compound  symmetry  system  method  γel [mJ/(mol K²)]
Ti2Ta2N3  Fmmm  -  PBEsol+DMFT  9.380
Zr2Ti3VO2  Imm2  -2.4% uniaxial strain along [010]  PBEsol+DMFT  14.744
ZrCo2  Fd-3m  -  PBEsol+DMFT  12.729
PdNi2  Fmmm  -  PBEsol+DMFT  73.65
IrNi5  P-62m  -0.75% biaxial strain in the (0001) plane  PBEsol+DMFT  54.156
PdNi2AsTe  P21/m  -  PBEsol+DMFT  8.535
WNi4Al3  I4/mmm  -1% uniaxial strain along [001]  PBEsol+DMFT  11.352
SrYMg4Co2  Amm2  on the lattice of SrYMg4Pt2  PBEsol+DMFT  28.160
Ca2CrP3  P-1  -  PBEsol+DMFT  9.876
Sc2TiB6  P6/mmm  -  PBEsol+DMFT  6.075
Ti3Co13  P-6m2  -  PBEsol+DMFT  109.44
CaNiN  P42/mmc  -  PBEsol+DMFT  4.869